Within HSE06, lithium osmium niobium oxide (Li₂OsNbO₆) [R3, #146] is found to have a unit cell volume (hexagonal axes) of 305.4 Å³ and a number of atoms in the cell of 30. Within HISS, CdInPSe [R3m, #160] is found to have a unit cell volume (hexagonal axes) of 320.3 Å³ and a number of atoms in the cell of 12. MgLaCu₂ intermetallic [P6₃/mmc, #194] was studied in SevenNet-0 (machine-learned potential), where its unit cell volume (8 atoms) equals 165.6 Å³. MgNb2Ni3 [P4/mmm] was studied in mBEEF, where its unit cell volume (Z = 1) equals 82.07 Å³.